Simulation summary

Q: What does r2SCAN, of the electrons alone, at long wavelengths give for TiGeO4 (space group I-4m2, tetragonal)?
A: The refractive index is 2.208 and the birefringence is 0.024.

Task: estimate the r2SCAN, of the electrons alone, at long wavelengths result for HfZrO4 (space group P21/c).
Answer: refractive index 2.216 and birefringence 0.059

Task: estimate the r2SCAN, of the electrons alone, at long wavelengths result for Sr2LuNbO6 (space group P21/c).
Answer: refractive index 2.082 and birefringence 0.009

Task: estimate the PBEsol, of the electrons alone, at long wavelengths result for BaAl2O(BO3)2 (space group R32, rhombohedral).
Answer: refractive index 1.594 and birefringence 0.085

Task: estimate the r2SCAN, of the electrons alone, at long wavelengths result for BiHfSbO6 (space group P312, trigonal).
Answer: refractive index 2.180 and birefringence 0.068

Task: estimate the r2SCAN, of the electrons alone, at long wavelengths result for Ba5Nb4O15 (space group P-3m1, trigonal).
Answer: refractive index 2.154 and birefringence 0.131

Q: What does r2SCAN, of the electrons alone, at long wavelengths give for Ho9Ti6TaO28 (space group P1)?
A: The refractive index is 2.213 and the birefringence is 0.066.

Task: estimate the r2SCAN, of the electrons alone, at long wavelengths result for La3Cu3P4 (space group I-43d, cubic).
Answer: refractive index 4.017 and birefringence 0.000

Task: estimate the r2SCAN, of the electrons alone, at long wavelengths result for Rb4Ta3SbO12 (space group R-3m, rhombohedral).
Answer: refractive index 1.987 and birefringence 0.072

Task: estimate the r2SCAN, of the electrons alone, at long wavelengths result for TlScOF2 (space group P4/mmm).
Answer: refractive index 2.039 and birefringence 0.141

Q: What does r2SCAN, of the electrons alone give for RbPt2S3 (space group R-3m, rhombohedral)?
A: The refractive index is 2.698.

Task: estimate the r2SCAN, of the electrons alone result for AgBr (silver bromide) (space group Cmmm, orthorhombic).
Answer: refractive index 2.315 and birefringence 0.152
Measurements on AgBr (bromargyrite (halite type), Fm-3m) find a refractive index of 2.253 (at 589 nm).